Computed values

1. trigonal Ta2C in P-31m: PET-OMat-S (machine-learned potential) lowest ω_opt(Γ) (< 0 if imaginary) 97.82 cm^-1